{"formula": "monoclinic Co₂TaS₃", "sg": "P2₁/m", "xc": "r²SCAN+rVV10", "total DOS at the Fermi energy calculated with SOC [per eV per atom]": 0.03, "atomization energy per atom with SOC [eV per atom]": 5.12}
{"formula": "Au3Bi", "sg": "P63/mmc", "xc": "r2SCAN", "total DOS at the Fermi energy calculated with SOC [per eV per atom]": 0.30}
{"formula": "orthorhombic Au₅Sn", "sg": "Cmmm", "xc": "r2SCAN", "total DOS at the Fermi energy calculated with SOC [per eV per atom]": 0.29}
{"formula": "Ba2In2Bi3", "sg": "C2/m", "xc": "r²SCAN+rVV10", "total DOS at the Fermi energy calculated with SOC [per eV per atom]": 0.18}
{"formula": "HfRh2Pt", "sg": "P4/mmm", "xc": "r2SCAN", "total DOS at the Fermi energy calculated with SOC [per eV per atom]": 0.55, "atomization energy per atom with SOC [eV per atom]": 6.37}
{"formula": "tetragonal FeNiPt₆", "sg": "P4/mmm", "xc": "r2SCAN", "total DOS at the Fermi energy calculated with SOC [per eV per atom]": 0.98, "atomization energy per atom with SOC [eV per atom]": 5.19}
{"formula": "orthorhombic DyOsB₄", "sg": "Pbam", "xc": "r2SCAN", "total DOS at the Fermi energy calculated with SOC [per eV per atom]": 0.14}
{"formula": "monoclinic VRh₂Pt₈", "sg": "C2/m", "xc": "r2SCAN", "total DOS at the Fermi energy calculated with SOC [per eV per atom]": 1.14, "atomization energy per atom with SOC [eV per atom]": 5.34}
{"formula": "La2Au6Sn", "sg": "P-3m1", "xc": "r2SCAN", "total DOS at the Fermi energy calculated with SOC [per eV per atom]": 0.43}
{"formula": "Ba3Tl4Sb4", "sg": "Immm", "xc": "r²SCAN+rVV10", "total DOS at the Fermi energy calculated with SOC [per eV per atom]": 0.18}
{"formula": "orthorhombic Mg₅Bi", "sg": "Pmmn", "xc": "r2SCAN", "total DOS at the Fermi energy calculated with SOC [per eV per atom]": 0.41}
{"formula": "orthorhombic ScTi₂NiIr₂Al₃", "sg": "Amm2", "xc": "r2SCAN", "total DOS at the Fermi energy calculated with SOC [per eV per atom]": 0.57, "atomization energy per atom with SOC [eV per atom]": 5.45}